Ca3Au4Al4 (space group I-43m) / DFT-r2SCAN (remark: metallic, and in good metals electrons carry most of the heat) / bulk over shear modulus 4.49 / longitudinal sound speed 3.76 km/s / transverse sound speed 1.56 km/s / mean sound speed 1.76 km/s / Debye temperature 187 K / minimum lattice thermal conductivity 0.49 W/(m K)
Ag2Zr(SeO3)2F2 (space group Cmce, #64), thulium replacing silver, Wyckoff position 8d at (0.22, 0, 0) / r²SCAN with HSE06 band edges (remark: further charges may be stable) / zero phonon line (hole capture at charge 0) 2.01 eV / relaxation energy (hole capture at charge 0) 1.07 eV / mean phonon energy (hole capture at charge 0) 53 meV / classical barrier to nonradiative capture (hole capture at charge 0) 0.21 eV / emission peak if radiative (hole capture at charge 0) 0.94 eV / emission width at 300 K (hole capture at charge 0) 0.64 eV
perovskite potassium metatantalate / BEEF-vdW / bulk modulus 182 GPa [lab value: bulk modulus 235 GPa (cubic perovskite, adiabatic)]
ClLa<sub>4</sub>P<sub>2</sub>Se (space group P2/m, no. 10) / r²SCAN+rVV10 / reflectance (450 nm) 22 % / reflectance (550 nm) 12 % / reflectance (633 nm) 9 % / reflectance (650 nm) 14 %
lithium gallium silicide (LiGaSi) (space group F-43m, no. 216), (110) surface, 4.1 Å slab / DFT-HSE06 / surface ionization energy 3.61 eV
cesium molybdenum fluoride (Cs<sub>3</sub>MoF<sub>8</sub>) (space group I-42m, no. 121) / r²SCAN+U / electron mass (in the ab plane) 4.3 m_e / electron mass (along c) 3.1 m_e
rubidium strontium ytterbium arsenide (Rb<sub>2</sub>SrYbAs<sub>2</sub>) (space group P-4m2, no. 115) / r²SCAN+rVV10 / volume 36.3 Å³ per atom
niobium telluride (Nb<sub>3</sub>Te<sub>4</sub>) (space group P6<sub>3</sub>/m, no. 176) / r²SCAN+rVV10 / colour CIELAB (L*) 71 / colour CIELAB (a*) 5 / colour CIELAB (b*) 4 / colour CIELAB (C*) 6
LiInO2 (space group R-3m) / DFT-PBEsol / shear modulus (Hill average) 47.28 GPa / Young's modulus (Hill average) 122.8 GPa / elastic constant C11 239.8 GPa / elastic constant C12 83.72 GPa / elastic constant C13 42.48 GPa
intermetallic SrCa<sub>5</sub> (space group Pmmn, no. 59) / DFT-r2SCAN / elastic constant (C11) 20.8 GPa / elastic constant (C12) 14.5 GPa / elastic constant (C13) 15.2 GPa / elastic constant (C22) 32.5 GPa / elastic constant (C23) 2.4 GPa / elastic constant (C33) 33.1 GPa
Sn2CdO3 (space group Pmn21) / rev-vdW-DF2 / calculated band gap 0.84 eV
BrOPaS (space group R3m, no. 160) / DFT-HSE06 / calculated least direct gap 2.81 eV / calculated band gap with spin-orbit coupling 2.20 eV / calculated least direct gap with spin-orbit coupling 2.50 eV
intermetallic Cu<sub>2</sub>Zn<sub>3</sub> (space group Imma, no. 74) / DFT-r2SCAN / plasma frequency 7.29 eV / rms Fermi velocity 10.5 ×10⁵ m/s / resistivity times mean free path 10.1 ×10⁻¹⁶ Ω m² / lowest plasma frequency 6.14 eV / highest plasma frequency 7.82 eV / resistivity times mean free path along best axis 8.95 ×10⁻¹⁶ Ω m²
C<sub>32</sub>H<sub>20</sub>Cl<sub>4</sub>Cu<sub>2</sub>N<sub>2</sub>O<sub>8</sub> (space group C2/m, no. 12) / r²SCAN+rVV10 / elastic constant (C46) 0.7 GPa
cubic scandium sesquioxide, point defect W<sub>i</sub> / DFT-HSE06 (remark: further charges may be stable) / transition level above valence band (+6/+5) 1.47 eV / transition level below conduction band (+6/+5) 4.25 eV / transition level above valence band (+5/+4) 1.81 eV / transition level below conduction band (+5/+4) 3.91 eV / transition level above valence band (+4/+3) 2.26 eV / transition level below conduction band (+4/+3) 3.45 eV
HNTi (space group F-43m, no. 216) / BLYP / formation energy -1.04 eV per atom
(010)-oriented BaBiClO<sub>2</sub> surface (space group Cmcm, no. 63), Cl-terminated, with Ba beneath, from the bulk band edges / DFT-r2SCAN / surface electron affinity 2.36 eV
silver mercury aluminum telluride (AgHg<sub>2</sub>AlTe<sub>4</sub>) (space group I-42m, no. 121), holes in the valence band / HSE06 + SOC / highest power factor over relaxation time (300 K) 6.0 ×10¹⁰ W/(m K² s) / highest power factor over relaxation time (600 K) 17 ×10¹⁰ W/(m K² s) / highest power factor over relaxation time (900 K) 31 ×10¹⁰ W/(m K² s)
cesium erbium scandium telluride (Cs<sub>3</sub>ErSc<sub>2</sub>Te<sub>6</sub>) (space group C2/m, no. 12) / r²SCAN+rVV10 / mean Bader charge (Cs) 0.75 e / mean Bader charge (Er) 1.80 e / mean Bader charge (Sc) 1.73 e / mean Bader charge (Te) -1.25 e
La<sub>2</sub>O<sub>7</sub>SbY (space group Imma, no. 74), conduction-band electrons / r²SCAN + SOC / Seebeck coefficient at 600 K (doping 1e+18 per cm³) -507 μV/K / Seebeck coefficient at 600 K (doping 1e+19 per cm³) -311 μV/K / Seebeck coefficient at 600 K (doping 1e+20 per cm³) -135 μV/K / Seebeck coefficient at 600 K (doping 1e+21 per cm³) -34 μV/K
yttrium rhodium arsenide (Y<sub>4</sub>Rh<sub>7</sub>As<sub>6</sub>) (space group Im-3m, no. 229) / DFT-r2SCAN / bulk modulus 148 GPa
PtAl2 on InGaP2(001) / r²SCAN with HSE06 band edges (remark: this method failed its lab check) / electron barrier 0.97 eV / hole barrier 0.76 eV
Y4CuZn2Ga (space group R-3m), Hg substituting for Zn, 1 in 8 / DFT-r2SCAN / lattice constant a 5.024 Å / lattice constant c 24.62 Å / mean distance from the doped site to its 8 nearest neighbours 3.132 Å / change in volume per atom 0.868 %
film of hexagonal Be(0001) on trigonal PtS<sub>2</sub>(0001) / r²SCAN+rVV10 with HSE06 band edges (remark: this method failed a lab check: a barrier's change between two metals on one substrate) / electron barrier 0.674 eV / hole barrier 0.526 eV
lithium thallium neptunium sulfide (LiTlNpS<sub>3</sub>) (space group Cmcm, no. 63) / DFT-HSE06 / calculated least direct gap 2.08 eV
intermetallic CeAl, (110) slab, thickness ≈ 9 Å, Y substituted for the outermost Ce / DFT-r2SCAN / density of states within about 0.2 eV of the Fermi level 1.144 states/eV per atom / spin polarisation near the Fermi level 45.89 % / largest spin moment on one atom 1.110 μB
AlAsIn<sub>2</sub>Se<sub>3</sub> (space group Cm, no. 8), conduction-band electrons / HSE06 + SOC / highest power factor over relaxation time (300 K) 1.6 ×10¹⁰ W/(m K² s) / highest power factor over relaxation time (600 K) 5.3 ×10¹⁰ W/(m K² s) / highest power factor over relaxation time (900 K) 13 ×10¹⁰ W/(m K² s)
rhodium cobalt oxide (RhCo<sub>3</sub>O) (space group Pm-3m, no. 221) / DFT-r2SCAN / formation energy -0.15 eV per atom
lanthanum aluminum selenide (LaAlSe<sub>2</sub>) (space group Pm, no. 6) / DFT-r2SCAN / elastic constant (C44) 45.9 GPa / elastic constant (C55) 37.3 GPa / elastic constant (C66) 49.9 GPa / elastic constant (C15) -5.9 GPa / elastic constant (C25) -2.6 GPa / elastic constant (C35) -4.6 GPa
As<sub>2</sub>SeZr (space group P4mm, no. 99) / r²SCAN+rVV10 / quadrupole coupling size (As) 186 MHz / highest NQR line (As) 92.8 MHz / field gradient Vzz (Se) -6.25 ×10²¹ V/m² / field gradient's asymmetry (Se) 0.01
MnGa2I2Cl6 (space group C2/m) / r²SCAN+U+rVV10 shifted to the HSE06 gap / onset of direct absorption at 1 per μm 4.04 eV / calculated onset above band gap 0.20 eV / onset of direct absorption at 10 per μm 4.90 eV / direct absorption at 589 nm 0.00 per μm / efficiency of an ideal solar cell 0.5 μm thick by direct absorption 0.0 %
tantalum molybdenum boride (Ta<sub>3</sub>Mo<sub>2</sub>B<sub>2</sub>) (space group Cmmm, no. 65) / DFT-r2SCAN / shear modulus 139 GPa / Young's modulus 355 GPa